DFT results

- TiNbCN (R3m): vdW-DF unit cell volume (hexagonal axes, 12 atoms) 130.4 Å³, volume per atom 10.86 Å³
- TbInZrS5 (Pnma): r2SCAN cell volume V (Z = 4) 714.6 Å³, volume per atom 22.33 Å³
- In3GaP3As (P3m1): r2SCAN volume of the conventional unit cell 200.4 Å³, number of formula units Z 1, volume per atom 25.05 Å³
- MoH2 (Fm-3m): r2SCAN unit cell volume 84.84 Å³, number of atoms in the cell 12
- CrSbF6 (R-3): HSE06 (remark: doubtful: it relaxed to a cell whose proportions differ from the given one's by over 8%) unit cell volume (hexagonal axes, 24 atoms) 389.2 Å³, volume per atom 16.22 Å³
- CaIrNiP2 (I-4m2): HSE06 volume of the conventional unit cell (10 atoms) 149.7 Å³
- LaZr2Si (Cmcm): HSE06 cell volume 401.6 Å³, number of atoms in the cell 16
- Sr2TiSnO6 (P4/mmm): PBEsol cell volume 126.0 Å³, number of formula units Z 1